Computed values

1. Li7In2 [P-3m1]: DFT-r2SCAN maximum ρλ over the transport axes 14.1 ×10⁻¹⁶ Ω m²
2. SrNiPdGeSi [Pma2]: MACE-MPA-0 (machine-learned potential) lowest optical-branch frequency at the BZ center (negative for an imaginary mode) 52.05 cm⁻¹
3. Si6C5Ge [Pm], Vac_{C}^0 (site 4 of 5), cell size N_atoms = 24: r²SCAN-L electronic density of states near the Fermi level (within about 0.4 eV) 0.112 states/eV per atom
4. MgIr2S4 [Fd-3m], temperature: 800: DFT-HSE06 BTE-calculated κ_latt in the direction of easiest heat flow at 800 K (DFT-HSE06) 10.66 W/(m·K), orientation-averaged phonon thermal conductivity at 800 K excluding phonon-isotope scattering (BTE with the HSE06 hybrid functional) 10.70 W/(m·K), four-phonon scattering fraction for heat-carrying phonons at 800 K (BTE, HSE06) 8.9 %, κ-weighted median phonon MFP (HSE06, BTE, 800 K) 89.0 nm, a-axis lattice thermal conductivity at 800 K (BTE, HSE06) 10.66 W/(m·K), phononic thermal conductivity κph parallel to the crystallographic b axis at 800 K from the BTE at the HSE06 level 10.66 W/(m·K)
5. Ti5Ga2Sb2 [Cmce]: DFT-r2SCAN net spin moment 0.00 μB/atom
6. C2H5ClCuO4 [P21/c]: r²SCAN+rVV10 distance between the nearest hydrogen and oxygen atoms 0.98 Å, distance between the nearest hydrogen and carbon atoms 1.09 Å, distance between the nearest carbon and oxygen atoms 1.25 Å, distance between the nearest copper and oxygen atoms 1.93 Å, distance between the nearest hydrogen and chlorine atoms 2.06 Å
7. PbHgSn2SeS3 [Cm]: DFT-PBEsol formation enthalpy -0.38 eV/atom
8. pyrochlore Tb2Ge2O7, F_{O}: the study of a defect in HSE06 (with r²SCAN's lattice and size correction) (remark: 4f levels left out) depth of the defect donor level from the conduction band edge (HSE06 hybrid functional) 0.12 eV, acceptor transition level of the defect above the valence band maximum (HSE06) 4.93 eV, HSE06 trap depth of the deepest defect level, relative to the nearest band edge 0.12 eV